{"formula": "AlTi3N5", "sg": "I-4m2", "xc": "r2SCAN", "magnetic moment [μB per atom]": 0.00}
{"formula": "In₅Ru₄Fe", "sg": "#123", "case": "external pressure of 2.5 GPa", "xc": "PBEsol", "magnetic moment [μB per atom]": 0.22}
{"formula": "Rh₃Ni₃Zr₂", "sg": "#47", "xc": "r2SCAN", "magnetic moment [μB per atom]": 0.23}
{"formula": "Co₉MgLa₂", "sg": "#160", "xc": "r2SCAN", "magnetic moment [μB per atom]": 1.10}
{"formula": "Pt₂RuNbTa₂", "sg": "#51", "xc": "r2SCAN", "magnetic moment [μB per atom]": 0.00}
{"formula": "V₃LaO₉", "sg": "#20", "xc": "HSEsol", "magnetic moment [μB per atom]": 0.00}
{"formula": "B₂AsP", "sg": "#160", "xc": "r²SCAN+rVV10", "magnetic moment [μB per atom]": 0.00}
{"formula": "USrLiBr₆", "sg": "#163", "xc": "r²SCAN+U", "magnetic moment [μB per atom]": 0.33}
{"formula": "InLa₂Si₂", "sg": "#55", "xc": "r2SCAN", "magnetic moment [μB per atom]": 0.00}
{"formula": "HgGeF₆", "sg": "#148", "xc": "r2SCAN", "magnetic moment [μB per atom]": 0.00}
{"formula": "Al₂H", "sg": "#136", "xc": "r2SCAN", "magnetic moment [μB per atom]": 0.00}
{"formula": "cesium plutonyl chloride", "sg": "#12", "xc": "r²SCAN+U", "magnetic moment [μB per atom]": 0.22}
{"formula": "PtBaI", "sg": "#62", "xc": "r²SCAN+rVV10", "magnetic moment [μB per atom]": 0.00}
{"formula": "In₇Pd₁₀", "sg": "#8", "xc": "r2SCAN", "magnetic moment [μB per atom]": 0.00}
{"formula": "PtFeSr₂O₆", "sg": "#148", "xc": "PBEsol", "magnetic moment [μB per atom]": 0.41}
{"formula": "Ru₂Tm", "sg": "#194", "xc": "r2SCAN", "remark": "4f moments left out", "magnetic moment [μB per atom]": 0.00}
{"formula": "RuSn₂ZrBa₄O₁₂", "sg": "#166", "xc": "mBJ", "magnetic moment [μB per atom]": 0.10}
{"formula": "Sr6P2NS", "sg": "P21/c", "xc": "r²SCAN+rVV10", "magnetic moment [μB per atom]": 0.10}
{"formula": "Ga₂HgMnSr", "sg": "#123", "xc": "vdW-DF", "magnetic moment [μB per atom]": 0.19}
{"formula": "Pd₃Ni₄Co₂", "sg": "#12", "xc": "r2SCAN", "magnetic moment [μB per atom]": 0.88}
{"formula": "PdNiCsF₅", "sg": "#74", "xc": "r²SCAN+U", "magnetic moment [μB per atom]": 0.00}
{"formula": "Sr2YNi2AlO7", "sg": "Ima2", "xc": "r²SCAN+U", "magnetic moment [μB per atom]": 0.00}
{"formula": "Hf₃₁CaC₁₆N₁₆", "sg": "#8", "xc": "r2SCAN", "magnetic moment [μB per atom]": 0.00}
{"formula": "Ti2MnCo3", "sg": "Cmmm", "xc": "r2SCAN", "magnetic moment [μB per atom]": 0.99}
{"formula": "VSCl", "sg": "#109", "xc": "r²SCAN+rVV10", "magnetic moment [μB per atom]": 0.67}
{"formula": "Rh₅CoSc₆", "sg": "#65", "xc": "r2SCAN", "magnetic moment [μB per atom]": 0.04}
{"formula": "Np₂CaCl₈", "sg": "#12", "xc": "r²SCAN+rVV10", "magnetic moment [μB per atom]": 0.00}
{"formula": "CuLaF₅", "sg": "#15", "xc": "r²SCAN+U", "magnetic moment [μB per atom]": 0.00}
{"formula": "Mn₆GePo₄", "sg": "#129", "xc": "r²SCAN+rVV10", "magnetic moment [μB per atom]": 0.00}
{"formula": "cobalt trifluoride", "sg": "#15", "xc": "r²SCAN+U", "magnetic moment [μB per atom]": 0.00}
{"formula": "Bi₂AlY₅", "sg": "#62", "xc": "r²SCAN+rVV10", "magnetic moment [μB per atom]": 0.24}
{"formula": "zinc-blende gallium arsenide", "sg": "#216", "xc": "r²SCAN+rVV10", "magnetic moment [μB per atom]": 0.00}